Calculated properties

r²SCAN predicts that NbZnF6 (#2) has a cell volume (16 atoms) of 218.2 Å³. rMS-RPBEl gives In5Sb3Te3 (#25) a unit cell volume of 418.7 Å³, a number of atoms in the cell of 11 and a volume per atom of 38.06 Å³. GGA-PBEsol predicts that Pd2BaPGe (#99) has a unit cell volume of 98.42 Å³ and a number of formula units Z of 1. r²SCAN gives TaCu5Al4 (P4/mmm) a conventional cell volume of 133.1 Å³ and a number of atoms in the cell of 10. GGA-PBEsol gives Sn6GeSi5 (#156) a unit-cell volume (12 atoms) of 324.5 Å³. r²SCAN gives Na3LuI6 (R3) a unit-cell volume (hexagonal axes, 30 atoms) of 1152 Å³. GGA-PBE predicts that DyNiAs2 (P4/nmm) has a unit-cell volume of 147.0 Å³ and a number of atoms in the cell of 8. SevenNet-0 (machine-learned potential) predicts that Pb3SnPdFe (#5) has a unit-cell volume of 275.4 Å³, a number of atoms in the cell of 12 and a volume per atom of 22.95 Å³. r²SCAN gives Mn2Sr3N4 (#52) a unit cell volume of 561.2 Å³ and a number of formula units Z of 4. r²SCAN gives Ge3O4 (Pbam) a unit cell volume (14 atoms) of 181.1 Å³ and a volume per atom of 12.94 Å³. MACE-MPA-0 (machine-learned potential) predicts that Ti2HfPb3O9 (#25) has a unit-cell volume of 208.6 Å³ and a number of atoms in the cell of 15. GGA-PBE predicts that Al2CuTi (#44) has a unit cell volume of 120.6 Å³ and a number of formula units Z of 2. r²SCAN gives Co12Sc2As7 (#174) a volume of the unit cell of 269.4 Å³ and a number of atoms in the cell of 21. r²SCAN gives Pa2SrO6 (#12) a unit cell volume (36 atoms) of 494.6 Å³. GGA-PBE predicts that Ti2HfN3 (#164) has a volume of the conventional unit cell of 62.04 Å³ and a number of formula units Z of 1. r²SCAN predicts that Ca2Rh4AuSb3 (P-4m2) has a cell volume V (Z = 1) of 206.7 Å³. r²SCAN predicts that Ag3PSe4 (#218) has a unit-cell volume of 382.4 Å³ and a number of formula units Z of 2. GGA-PBEsol predicts that Mn2V (#139) has a unit cell volume of 66.60 Å³ and a number of atoms in the cell of 6. SevenNet-0+D3(BJ) (machine-learned potential) predicts that m-hafnia has a unit cell volume (12 atoms) of 136.6 Å³ and a volume per atom of 11.38 Å³. r2SCAN+SOC predicts that CuAu3 (#139) has a unit-cell volume of 128.1 Å³, a number of atoms in the cell of 8 and a volume per atom of 16.01 Å³. GGA-PBEsol predicts that BaCu2Te2 (I4/mmm) has a cell volume of 246.6 Å³ and a number of formula units Z of 2. r²SCAN predicts that Rh3Mg2 (#12) has a conventional cell volume of 796.5 Å³ and a number of formula units Z of 10. r2SCAN+rVV10 gives ZnAu4Sr (#65) a volume of the conventional unit cell (12 atoms) of 243.0 Å³. r²SCAN gives Hf4ZrN5 (R-3m) a unit cell volume (hexagonal axes) of 350.7 Å³ and a number of formula units Z of 3. PET-OMat-S (machine-learned potential) predicts that ordered Rb0.5K0.5MgP (#99) has a unit cell volume (6 atoms) of 159.0 Å³. PET-OMat-S (machine-learned potential) gives Al4MoTi (#10) a conventional cell volume of 186.6 Å³, a number of atoms in the cell of 12 and a volume per atom of 15.55 Å³. HSE gives YNi2B2C (I4/mmm) a unit cell volume of 127.5 Å³ and a number of atoms in the cell of 12. r²SCAN predicts that LaHg (R-3m) has a conventional cell volume (hexagonal axes, 6 atoms) of 177.8 Å³. GGA-PBEsol gives ZnMg3O4 (#25) a unit cell volume of 89.00 Å³, a number of formula units Z of 1 and a volume per atom of 11.12 Å³. HSE predicts that pyrochlore lanthanum hafnium oxide (#227) has a unit cell volume (88 atoms) of 1247 Å³ and a volume per atom of 14.17 Å³. PBE+D3(BJ) predicts that HgAg2Si (#216) has a cell volume of 288.8 Å³ and a number of atoms in the cell of 16. GGA-PBEsol predicts that Ba7CaCd2 (P1) has a conventional cell volume of 467.9 Å³ and a number of formula units Z of 1.